Formula	Symmetry	System	Functional	Remark	Result
Fm-3m GeTe (100) grown on Pnma MoO3 (100)	-	-	r²SCAN+rVV10	-	work of separation 0.342 J/m²; shortest distance across 1.98 Å; interface dipole -2.04 eV
Cmcm CaAg (001) grown on Fm-3m Mg2Ge (110), coincidence cell 3	-	-	r²SCAN+rVV10	-	shortest distance across 2.65 Å; interface dipole -0.577 eV
CdSO4	Cmcm, No. 63	-	r²SCAN	-	theoretical band gap 4.02 eV
CaMg6VO8	P4/mmm, No. 123	evaluated at temperature T = 300 K	r²SCAN+U	-	median free path (heat carriers) 93 nm; median speed (heat carriers) 5.3 km/s; median lifetime (heat carriers) 18 ps
La2Ni4InGa	P-3m1, No. 164	-	r²SCAN	-	mean Bader basin volume (La) 23.0 Å³; mean Bader basin volume (Ni) 16.8 Å³; mean Bader basin volume (In) 21.2 Å³; mean Bader basin volume (Ga) 18.9 Å³
stannite Cu2HgSnTe4	-	Hg vacancy defect	HSE	further charges may be stable	transition level above valence band (0/-1) 0.03 eV; transition level below conduction band (0/-1) 0.36 eV; transition level above valence band (-1/-2) 0.10 eV; transition level below conduction band (-1/-2) 0.29 eV
Er3CuSnS7	P63, No. 173	-	r²SCAN	-	largest n3r 14.3 pm/V; largest n3r over the permittivity along the field 0.94 pm/V
Hf2RhIr	Cmcm, No. 63	-	r²SCAN	-	states at the Fermi level 0.33 per eV per atom
MnP-type NiSi	-	[100] axis strained uniaxially by -1%	GGA-PBEsol	-	lowest optical phonon at the zone centre (negative if imaginary) 155.2 cm⁻¹
NaTiCl2F2	C2/c	-	r²SCAN+U shifted to the HSE06 gap	-	onset of direct absorption at 1 per μm 4.16 eV; theoretical onset above band gap 0.71 eV; onset of direct absorption at 10 per μm 4.89 eV; direct absorption at 589 nm 0.00 per μm; efficiency of an ideal solar cell 0.5 μm thick by direct absorption 0.3 %
Li2RbPSe2S2	Fmm2	-	HSE06+BSE	-	binding energy of the lowest direct exciton 0.586 eV
Y3Ag4Al2	C2/m	-	r²SCAN	-	reflectance (450 nm) 41 %; reflectance (550 nm) 56 %; reflectance (633 nm) 64 %; reflectance (650 nm) 64 %